With r²SCAN+U, we obtain for quadruple perovskite SmCu3Mn4O12 (Im-3) a Cu local moment (4f moments not included) of -0.64 μ_B, a Mn local moment (4f moments not included) of 2.89 μ_B and an O local moment (4f moments not included) of -0.10 μ_B.